Calculated properties

Sc3Ni2Zn (space group P4/mmm) was studied in AM05, where its unit cell volume (6 atoms) equals 97.28 Å³.

tetragonal IrCoAl2 (space group No. 123) was studied in MACE-MPA-0 (machine-learned potential), where its unit cell volume equals 50.76 Å³ and its number of formula units Z equals 1.

Within PBE, ZrTiGeSi3 (space group C2) is found to have a unit cell volume of 192.0 Å³ and a number of formula units Z of 2.

Within PBEsol, hexagonal Mn2SeTe (space group No. 187) is found to have a unit cell volume of 77.91 Å³ and a number of formula units Z of 1.

triclinic Ru11TcO47Br (space group No. 1) was studied in optB86b-vdW, where its unit cell volume (Z = 1) equals 978.6 Å³.

Within PET-MAD-S 1.6 (machine-learned potential), orthorhombic Ti2CuAl (space group No. 47) is found to have a unit cell volume (Z = 2) of 119.4 Å³.

Within RPBE, hcp Mg (space group No. 194) is found to have a unit cell volume (2 atoms) of 47.19 Å³.

trigonal Hg5BeSe2Te4 (space group No. 156) was studied in MACE-MPA-0 (machine-learned potential), where its unit cell volume equals 390.4 Å³ and its number of formula units Z equals 1.

Within r2SCAN+rVV10, In2O(PO4) (space group P-1) is found to have a unit cell volume (Z = 2) of 197.6 Å³.

Within SevenNet-0 (machine-learned potential), Cr3Ge (space group Pm-3m) is found to have a unit cell volume of 48.75 Å³, a number of formula units Z of 1 and a volume per atom of 12.19 Å³.

monoclinic RbAsH2 (space group No. 7) was studied in PBEsol, where its unit cell volume equals 159.6 Å³ and its number of formula units Z equals 2.

Within r2SCAN, orthorhombic TiRhCu (space group No. 63) is found to have a unit cell volume (Z = 4) of 170.6 Å³.

Within PBEsol, cubic Ba2RhTaO6 (space group No. 225) is found to have a unit cell volume (Z = 4) of 519.8 Å³.

Within PBEsol, orthorhombic Cu3NbS2Te2 (space group No. 35) is found to have a unit cell volume (Z = 2) of 346.5 Å³.

orthorhombic ZnAg2SnS4 (space group No. 23) was studied in PET-OMAD-S (machine-learned potential) (remark: doubtful: it relaxed to a cell whose proportions differ from the given one's by over 8%), where its unit cell volume equals 340.7 Å³ and its number of formula units Z equals 2.

Within PBEsol, LiNi2Al (space group P4/mmm) is found to have a unit cell volume of 44.52 Å³ and a number of formula units Z of 1.